Simulation summary

r2SCAN gives Sc4MgCo6Ge6 in Im-3m (remark: the magnetic order is undecided) a magnetic moment of 1.61 μB per formula unit.
LDA predicts that Ca2RhF8 in C2/m (remark: doubtful: the smearing may have much effect on the result) has a magnetic moment of 0.94 μB per formula unit.